Simulation summary

La₆CoIr₂Au (R3) | r2SCAN | elastic constant (C11): 48.9 GPa | elastic constant (C12): 22.8 GPa | elastic constant (C13): 24.8 GPa | elastic constant (C33): 58.0 GPa | elastic constant (C44): 18.4 GPa | elastic constant (C14): -1.0 GPa